First-principles data

r²SCAN predicts that TaFe₂Ru₉Ga₆ (P3̄1m, no. 162) has a net moment of 0.00 μB/formula unit.
r2SCAN+rVV10 predicts that SnCl2 (Fm-3m) has a total spin moment of 0.00 μB per formula unit.
r²SCAN gives Ba₂La₂NbAs₅ (Pmc2₁, no. 26) a net magnetic moment of 0.00 μB/formula unit.
r2SCAN+U gives Ni₂TeO₆ (P4₂/mnm, no. 136) a magnetic moment of 2.00 μB per formula unit.
r2SCAN+rVV10 gives Ag4HgGe2S7 (Cc) a magnetic moment of 0.00 μB/formula unit.
r²SCAN gives Y₄InN₅ (I4/mmm, no. 139) a magnetic moment of 0.00 μB per formula unit.
r²SCAN gives InZr₂SiS₂ (P3̄m1, no. 164) a magnetic moment of 0.00 μB per formula unit.
revPBE predicts that Fe2TeO6 (P42/mnm) (remark: other calculations of this phase find no net moment) has a net magnetic moment per formula unit of 2.59 μB.